First-principles data

According to HSE06, the (101) surface of LaZnPO (P4/nmm) (10.9 Å thick film) has an average nearest-neighbor distance of 2.353 Å, a separation of the film's two opposite outermost atomic planes of 9.937 Å and a shortest interatomic distance d_min of 2.204 Å.
According to r2SCAN, the (110) surface of ScPd5Zn4 (P4/mmm) (6.7 Å thick film) has an average nearest-neighbor distance of 2.606 Å, a separation of the film's two opposite outermost atomic planes of 4.908 Å and a shortest interatomic distance d_min of 2.523 Å.
According to r2SCAN, Co3BSn (Pm-3m) (+0.75% [001]/[110] shear strain) has an average nearest-neighbor distance of 2.073 Å, a distance from boron to the closest atom in its first coordination shell of 1.915 Å and a maximum distance from B to its first-shell neighbors of 1.915 Å.
According to r2SCAN, the (010) surface of Zr2TiN (Immm) (6.1 Å thick film) has an average nearest-neighbor distance of 2.151 Å, a separation of the film's two opposite outermost atomic planes of 4.337 Å and a shortest interatomic distance d_min of 1.927 Å.
According to r2SCAN, a 2D slab of Hf2S2TeSe has an average nearest-neighbor distance of 2.611 Å, a distance between the outermost atomic planes of 3.723 Å, an a-axis length of 7.503 Å, a b of 7.504 Å, an average distance between Te and its 3 nearest neighbours of 2.899 Å and an average distance between Se and its 3 nearest neighbours of 2.679 Å.
According to r2SCAN, La2CuO4 (Cmce) (+2% biaxial strain in (001), no Poisson relaxation) has an average nearest-neighbor distance of 2.174 Å, a distance from oxygen to the closest atom in its first coordination shell of 1.930 Å and a maximum distance from O to its first-shell neighbors of 2.795 Å.
According to r2SCAN, the (100) surface of Sr3BiS4 (I4/mmm) (9.0 Å thick film) has an average nearest-neighbor distance of 2.928 Å, a separation of the film's two opposite outermost atomic planes of 6.036 Å and a shortest interatomic distance d_min of 2.891 Å.
According to PBEsol, the (101) surface of Co2PtNi2Al5 (P4/mmm) (11.1 Å film) has an average nearest-neighbor distance of 2.441 Å, a separation of the film's two opposite outermost atomic planes of 10.44 Å and a shortest interatomic distance d_min of 2.358 Å.